Computed values

Calculations on ordered Cd0.2Zn0.8Se in I-4m2, #119 with r²SCAN yield a lowest optical phonon frequency at Γ (imaginary shown as negative) of 41.46 cm-1. Calculations on Ti4Al3 in I4/mmm, #139 with PBEsol yield a lowest optical phonon frequency at Γ (imaginary shown as negative) of 68.52 cm-1, a phonon contribution to the basal-plane electrical resistivity at room temperature of 65.26 μΩ·cm, a c-axis ρ_e-ph at room temperature of 80.21 μΩ·cm, an electron-phonon coupling strength λ of 1.049 and a mean free path l_e of conduction electrons at room temperature of 2.126 nm. With r²SCAN+rVV10, we obtain for SrPb2O2I2 in C2/m, #12 (under biaxial strain of +2% in the (001) plane) a lowest optical phonon frequency at Γ (imaginary shown as negative) of 37.05 cm-1. With r²SCAN, we obtain for Al4PAs2Sb in R3m, #160 (at p = 1.5 GPa) a lowest optical phonon frequency at Γ (imaginary shown as negative) of 51.70 cm-1, an average lattice thermal conductivity at room temperature of 37.53 W m-1 K-1, a lattice thermal conductivity κ_⊥ (normal to c) at room temperature of 45.40 W m-1 K-1 and a Tr(κ_L)/3 at room temperature with zero isotopic mass variance of 37.92 W m-1 K-1. Calculations on VRh3 in Pm-3m with r²SCAN yield a lowest optical phonon frequency at Γ (imaginary shown as negative) of 129.1 cm-1. Calculations on Mg3Ca in Pm-3m (on the lattice of Mg3Y) with PET-OMat-S (machine-learned potential) yield a lowest optical phonon frequency at Γ (imaginary shown as negative) of 156.9 cm-1. With PET-OMat-S (machine-learned potential), we obtain for Mg2AlSi in Amm2, #38 a lowest optical phonon frequency at Γ (imaginary shown as negative) of 138.9 cm-1. Calculations on V2MoCr in F-43m, #216 (under biaxial strain of +1.5% in the (001) plane) with r²SCAN yield a lowest optical phonon frequency at Γ (imaginary shown as negative) of 236.7 cm-1. With PBEsol, we obtain for TiAuSi2 in P4/mmm, #123 a lowest optical phonon frequency at Γ (imaginary shown as negative) of 93.64 cm-1. With PBEsol, we obtain for Sr2CdSb2 in Cmc21 (+1% uniaxial strain along [001], other dimensions held) a lowest optical phonon frequency at Γ (imaginary shown as negative) of 50.68 cm-1. Calculations on TiTaZn4 in P4/mmm, #123 with PBEsol yield a lowest optical phonon frequency at Γ (imaginary shown as negative) of 87.13 cm-1, a phonon contribution to the basal-plane electrical resistivity at room temperature of 9.151 μΩ·cm, a c-axis ρ_e-ph at room temperature of 27.56 μΩ·cm, an electron-phonon coupling strength λ of 0.231 and a mean free path l_e of conduction electrons at room temperature of 12.50 nm. With PET-OMAD-S (machine-learned potential), we obtain for CuGeAsTe in R3m (on the lattice of CuSiAsTe) a lowest optical phonon frequency at Γ (imaginary shown as negative) of 35.95 cm-1. With MACE-MPA-0+D3(BJ) (machine-learned potential), we obtain for ScOBr in Imma, #74 a lowest optical phonon frequency at Γ (imaginary shown as negative) of 51.03 cm-1. With EAM (force field), we obtain for Pt2AgAu in P2/m, #10 (under biaxial strain of +1% in the (001) plane) a lowest optical phonon frequency at Γ (imaginary shown as negative) of 52.34 cm-1. Calculations on TaNiGa in F-43m, #216 (under biaxial strain of -1% in the (001) plane) with optB88-vdW yield a lowest optical phonon frequency at Γ (imaginary shown as negative) of 189.4 cm-1. Calculations on AuBr3 in P-1, #2 (at p = 3 GPa) with rVV10 yield a lowest optical phonon frequency at Γ (imaginary shown as negative) of 51.28 cm-1. Calculations on CoSnSi in P21/m, #11 with HSE06 yield a lowest optical phonon frequency at Γ (imaginary shown as negative) of 94.31 cm-1. Calculations on W2OF8 in C2/m, #12 (under biaxial strain of +1.2% in the (001) plane) with r²SCAN+rVV10 yield a lowest optical phonon frequency at Γ (imaginary shown as negative) of 26.31 cm-1. With PET-OMat-S (machine-learned potential), we obtain for W3Co2Al3 in P-62m a lowest optical phonon frequency at Γ (imaginary shown as negative) of 91.03 cm-1. Calculations on Pt5Au in P4/mmm, #123 (at p = 15 GPa) with EAM (force field) yield a lowest optical phonon frequency at Γ (imaginary shown as negative) of 55.83 cm-1. With PBEsol, we obtain for BaInAl in I4/mmm, #139 a lowest optical phonon frequency at Γ (imaginary shown as negative) of 59.84 cm-1. With HSE06, we obtain for MgHgZn2S4 in R3m, #160 a lowest optical phonon frequency at Γ (imaginary shown as negative) of 34.27 cm-1. Calculations on KAlSiO4 in I-4, #82 (under biaxial strain of +1.2% in the (110) plane) with PBEsol yield a lowest optical phonon frequency at Γ (imaginary shown as negative) of 76.95 cm-1, a mean high-frequency relative permittivity of 2.369 and an orientationally averaged refractive index in the long-wavelength limit of 1.539. As measured, unstrained KAlSiO4 (kalsilite, P63) has a refractive index of 1.542 (at 589 nm). Calculations on WCo3Al2 in P4/mmm, #123 (under biaxial strain of +0.75% in the (001) plane) with r²SCAN yield a lowest optical phonon frequency at Γ (imaginary shown as negative) of 124.9 cm-1. Calculations on MgCdZn3Te5 in R3m, #160 with PBEsol yield a lowest optical phonon frequency at Γ (imaginary shown as negative) of 22.20 cm-1. Calculations on TiV in P21/m with PBEsol yield a lowest optical phonon frequency at Γ (imaginary shown as negative) of 110.8 cm-1. With HSE12s, we obtain for tetragonal Fe2B in I4/mcm, #140 (at p = 8 GPa) (remark: doubtful) a lowest optical phonon frequency at Γ (imaginary shown as negative) of -121.1 cm-1. With PET-OMAD-S (machine-learned potential), we obtain for Ti10CdIn in C2/m (-2% uniaxial strain along [100]) (remark: doubtful: it relaxed to a cell whose proportions differ from the given one's by over 8%) a lowest optical phonon frequency at Γ (imaginary shown as negative) of 83.10 cm-1. Calculations on Cu3VSSe3 in R3m, #160 with PBEsol yield a lowest optical phonon frequency at Γ (imaginary shown as negative) of 76.30 cm-1, a mean high-frequency relative permittivity of 8.562 and an orientationally averaged refractive index in the long-wavelength limit of 2.926. With r²SCAN, we obtain for BaTiO3 in R-3, #148 a lowest optical phonon frequency at Γ (imaginary shown as negative) of 110.1 cm-1. Calculations on AsCl2Br in P1, #1 with HSE06+D3 yield a lowest optical phonon frequency at Γ (imaginary shown as negative) of 34.07 cm-1. With PET-OMat-S (machine-learned potential), we obtain for L12 PtPd3 in Pm-3m (-2% biaxial strain in the (001) plane) a lowest optical phonon frequency at Γ (imaginary shown as negative) of 121.7 cm-1.